{"compound": "ordered Ge₀.₂₅Si₀.₇₅", "space_group": "C2/m, #12", "method": "GFN1-xTB (tight binding)", "cell volume (16 atoms) [Å³]": 360.4}
{"compound": "Cu₂MnGeS₄", "space_group": "I-42m, #121", "method": "r²SCAN", "cell volume (16 atoms) [Å³]": 303.6}
{"compound": "tyrrellite (CuCo₂Se₄)", "method": "r²SCAN", "unit cell volume [Å³]": 986.2, "number of formula units Z": 8, "volume per atom [Å³]": 17.61}
{"compound": "HfTiGe₂O₈", "space_group": "Immm, #71", "method": "r²SCAN+rVV10", "cell volume (24 atoms) [Å³]": 248.7}
{"compound": "CaZnBi", "space_group": "I4/mmm, #139", "method": "HSE12+SOC", "cell volume V [Å³]": 316.9, "number of formula units Z": 4}
{"compound": "FrOH·H₂O", "space_group": "Cmc2₁, #36", "method": "r²SCAN", "volume of the conventional unit cell [Å³]": 333.8, "number of atoms in the cell": 24}
{"compound": "CsAlO₂", "space_group": "P2/m, #10", "method": "r²SCAN0", "unit cell volume (16 atoms) [Å³]": 276.8}
{"compound": "ReNi₂Ir", "space_group": "Pmmn, #59", "method": "r²SCAN", "unit cell volume [Å³]": 99.52, "number of formula units Z": 2, "volume per atom [Å³]": 12.44}
{"compound": "AuCuSb₂O₂Se₂", "space_group": "P-4m2, #115", "method": "r²SCAN", "conventional cell volume [Å³]": 137.5, "number of atoms in the cell": 8}
{"compound": "Bi2AlS4I", "space_group": "C2/m", "method": "optB86b-vdW", "unit-cell volume [Å³]": 408.2, "number of atoms in the cell": 16, "volume per atom [Å³]": 25.51}
{"compound": "Ti₄NiPt", "space_group": "P4/mmm, #123", "method": "HSE", "unit cell volume (6 atoms) [Å³]": 90.66}
{"compound": "SbVC₂", "space_group": "P6₃mc, #186", "method": "GGA-PBEsol", "volume of the conventional unit cell (Z = 2) [Å³]": 111.6}